{"compound": "La₂In₃Sn", "space_group": "Pmm2, #25", "method": "r2SCAN", "ρ × λ (worst axis) [×10⁻¹⁶ Ω m²]": 33.4}
{"compound": "Rb₂CuInCl₆", "space_group": "Fm-3m, #225", "method": "HSE06", "calculated electronic band gap [eV]": 1.25}
{"compound": "ScCo₂RuB", "space_group": "P4/mmm, #123", "method": "r2SCAN", "optical dielectric constant (real part, 633 nm)": 12, "Im(ε) at 633 nm": 24}
{"compound": "SnNb2O6", "space_group": "C2/c", "system": "N on O's site, site 8f at 0.22 0.06 0.35", "method": "HSE06", "remark": "further charges may be stable", "(−1/0) CTL above the VBM [eV]": 0.33, "(−1/0) CTL below the CBM [eV]": 2.17}
{"compound": "CuMn₂(PO₄)₂", "space_group": "P-1, #2", "method": "r2SCAN+U", "slope of Eg versus pressure [meV/GPa]": -10.3, "calculated hydrostatic deformation potential of the gap (dE_g/dlnV) [eV]": 0.85, "calculated change in the smallest direct energy gap per unit volumetric strain [eV]": 1.19, "log-log slope of magnetic moment versus volume": 0.05, "bulk modulus B [GPa]": 82.3}
{"compound": "HfZrSeS5", "space_group": "Pm", "method": "HSE06 with spin–orbit coupling", "S (undoped, 900 K) [μV/K]": -268}
{"compound": "ScZr2Ru3", "space_group": "P4/mmm", "method": "r2SCAN", "mean ε2 over 800–2500 nm (interband only, no Drude term)": 18}
{"compound": "CdMn₂Cl₆", "space_group": "P-31m, #162", "method": "r2SCAN+U+rVV10", "average electron effective mass [m_e]": 0.62}
{"compound": "CdC2O4", "space_group": "P21/c", "system": "at 300 K", "method": "r2SCAN", "median phonon group velocity (heat-carrying modes, minimum-κ direction) [km/s]": 1.9, "median τph (heat carriers, lowest-κ direction) [ps]": 8.0}
{"compound": "Zr₃TaN", "space_group": "Pm-3m, #221", "method": "HSE06", "softest optical mode frequency at q = 0 (negative if unstable) [1/cm]": 124.8}
{"compound": "Cu(O₂)(SeO₃)", "space_group": "P2₁/c, #14", "method": "r2SCAN", "E_hull [meV/atom]": 81, "E_coh [eV/atom]": 3.46, "density ρ [g/cc]": 4.06}
{"compound": "HfNbFeSi2", "space_group": "C2/m", "method": "r2SCAN", "magnitude of the Fe spin magnetic moment with spin-orbit coupling [Bohr magnetons]": 1.22}